Computed values

Within MS1, WAl in Fd$\bar{3}$m is found to have a unit cell volume of 239.6 Å³ and a number of atoms in the cell of 16.